First-principles data

1. Ga5Ge [Cmmm, no. 65]: r2SCAN electronic DOS at the Fermi energy 0.36 per eV per atom
2. Sr2BiSbO6 [P21/c]: r2SCAN Vzz(Sr) -5.30 ×10²¹ V/m², η of the EFG at Sr 0.05, abs(CQ) for Sr 39.1 MHz, highest-frequency Sr NQR line 6.51 MHz, Vzz(Bi) -3.98 ×10²¹ V/m², η of the EFG at Bi 0.61
3. Rh6Sn5B2(0001) surface [P-62m, no. 189], outermost layer Sn2B, subsurface 3 Rh and, on the other side, outermost layer 3 Rh, subsurface Sn3B: r2SCAN average surface energy 1.97 J m⁻², azimuthally averaged mean surface stress (tensile > 0) 0.1 N/m
4. ScMgNiCu [F-43m, no. 216]: r2SCAN reflectance at a wavelength of 450 nm 45 %, reflectance at a wavelength of 550 nm 46 %, reflectance at a wavelength of 633 nm 56 %, reflectance at a wavelength of 650 nm 57 %
5. CaZrN2 [R-3m], +0.5% biaxial strain in the (0001) plane: PBEsol mean atomic volume 13.1 Å³ per atom
6. La2NSeF [C2/m], at 300 K: r2SCAN κL along a in a single 100 nm grain 1.4 W/m-K, phonon thermal conductivity in the b direction inside one 100 nm grain 4.1 W/m-K, κL ∥ c (within one 100 nm grain) 1.9 W/m-K
7. Ba3(PSe4)(PO4) [P-1, no. 2], valence-band holes: HSE06 with spin–orbit coupling 900 K Seebeck coefficient when doped to 1e+18 carriers per cubic centimeter 621 μV K⁻¹, 900 K Seebeck coefficient when doped to 1e+19 carriers per cubic centimeter 423 μV K⁻¹, 900 K Seebeck coefficient when doped to 1e+20 carriers per cubic centimeter 228 μV K⁻¹, 900 K Seebeck coefficient when doped to 1e+21 carriers per cubic centimeter 71 μV K⁻¹
8. Ba3P2Se8 [P21/c], Na on Ba's site, site 4e at 0.42 0.52 0.33: r2SCAN+rVV10 with HSE06 band edges no. of unpaired e⁻ (charge +1) 0.00, no. of unpaired e⁻ (charge 0) 1, no. of unpaired e⁻ (charge -1) 0.00
9. LuCo15Ga16 [Fm-3m]: r2SCAN formation energy per atom -0.15 eV atom⁻¹
10. Al5Si3 [Imma, no. 74], start: r²SCAN: G0W0 from r2SCAN τe at 2 eV (G₀W₀) 16.9 fs, G0W0 electron inelastic mean free path at 2 eV 10.8 nm, τh at 2 eV (G₀W₀) 15.2 fs, G0W0 hole inelastic mean free path at 2 eV 9.4 nm, G0W0 electron inelastic mean free path at 5 eV 2.6 nm
11. CrTi3Te8 [R-3m]: r2SCAN+rVV10 electronic DOS at the Fermi energy 0.29 per eV per atom
12. Ga4Al3As7 [P1, no. 1], Zn substitutional on Ga (ZnGa) (site 2 of 2), 1-in-8 replacement: PBEsol (remark: doubtful) ΔE_sub 0.77 eV
13. ordered CdTe0.75Se0.25 [Pmm2, no. 25]: HSE06 calculated lowest direct bandgap 1.39 eV, calculated SOC-corrected band gap 1.15 eV
14. Immm V3B4(112) on Cmc21 Ag2GeS3(100): r2SCAN+rVV10 closest atomic contact across the interface 1.82 angstrom, interface dipole -0.80 eV
15. NbVCl6 [P-31m, no. 162]: r2SCAN+U+rVV10 formation energy per atom -1.52 eV atom⁻¹
16. AlAsS4 [I-4, no. 82]: r2SCAN+D4 static k value 7.6
17. ZnSnAsP [I2_12_12_1, no. 24], Sb substitutional on Sn (SbSn), at the chemical potential limit most favorable to the defect: r2SCAN with HSE06 band edges energy of defect formation with the Fermi level at the gap centre 0.93 eV
18. C8H16Cl3N4S2Sb [P-1, no. 2]: HSE06 calculated lowest direct bandgap 3.91 eV, calculated SOC-corrected band gap 3.72 eV, calculated direct band gap with SOC 3.80 eV
19. ordered Rb0.8K0.2H [Immm, no. 71]: r2SCAN+rVV10 calculated electronic band gap 3.30 eV
20. NiNb2O6 [Pbcn, no. 60]: r2SCAN+U+rVV10 mass per unit volume 5.67 g/cc, E_hull (compound itself excluded from the hull) -43 meV/atom
21. takedaite (Ca3(BO3)2), (0001) facet, outermost layer BO3, subsurface 3 Ca, from the bulk band edges: r2SCAN surface ionization potential (IP) 5.70 eV
22. LaIrSb [P-62m, no. 189]: r2SCAN Fermi-level DOS projected onto La 5d orbitals (per eV per La atom) 0.52, Fermi-level DOS projected onto La 4f orbitals (per eV per La atom) 0.078, Fermi-level DOS projected onto Ir 5d orbitals (per eV per Ir atom) 0.68, Fermi-level DOS projected onto Sb 5s orbitals (per eV per Sb atom) 0.092, Fermi-level DOS projected onto Sb 5p orbitals (per eV per Sb atom) 0.48
23. Zr6CuP2 [P-62m, no. 189]: r2SCAN dNN(Zr–Cu) 2.62 angstrom, dNN(Zr–P) 2.77 angstrom
24. ordered InSbS1.5Se1.5 [R3m, no. 160], (0001) in-plane biaxial strain of -1%: r2SCAN+D3(BJ) (remark: without LO-TO splitting) highest phonon wavenumber at q = 0 (without LO–TO splitting) 285 cm-1
25. Nb3W3Ga2 [R32, no. 155]: PBEsol density of states N(E) averaged over approximately EF ± 0.2 eV 1.014 states/eV per atom
26. Cu2MgSiSeS3 [Cm]: r2SCAN maximum squared thickness-shear coupling factor 1.6 %, maximum e31,f 0.33 C/m2, highest figure of merit for piezoelectric energy harvesting 1.4 GPa
27. Sc6Bi2SbSe3 [C2/m, no. 12]: HSE06 density of states N(E) averaged over approximately EF ± 0.4 eV 0.395 states/eV per atom, GH 46.49 GPa, E_Hill 115.9 GPa, maximum zone-centre vibrational frequency of the computational cell 232.4 cm-1, isotropic Poisson ratio (VRH) 0.247, vL (polycrystal) 4.694 km/s
28. chalcopyrite CdSnAs2 [I-42d, no. 122], As on the Sn site (AsSn), at the chemical potential limit most favorable to the defect: r2SCAN+rVV10 with HSE06 band edges formation energy E_f of the defect with charge +1 for a Fermi level at the top of the valence band 0.50 eV, formation energy E_f of the defect with charge 0 for a Fermi level at the top of the valence band 0.77 eV
29. C8H12F6N3P [P-1, no. 2]: r2SCAN+rVV10 electron effective mass at 24° from [01−1] 4.0 m₀, electron effective mass at 4° from [111] 7.8 m₀
30. Sr3(BO3)2 [R-3c, no. 167], conduction-band electrons: HSE06 with spin–orbit coupling 600 K Seebeck coefficient when doped to 1e+18 carriers per cubic centimeter -488 μV K⁻¹, 600 K Seebeck coefficient when doped to 1e+19 carriers per cubic centimeter -292 μV K⁻¹, 600 K Seebeck coefficient when doped to 1e+20 carriers per cubic centimeter -120 μV K⁻¹
31. ordered PbS0.8Se0.2 [R3m, no. 160]: PBEsol mh* (harmonic average over directions) 0.624 m₀, elastic modulus C11 62.47 GPa, elastic modulus C12 55.96 GPa, elastic modulus C13 6.88 GPa, elastic modulus C33 22.22 GPa
32. ScPdSb(100)/ZnTe(100) heterojunction, fit 2: r2SCAN+rVV10 with HSE06 band edges valence-band offset (ScPdSb minus ZnTe) 1.16 eV, conduction-band offset (ScPdSb minus ZnTe) -0.475 eV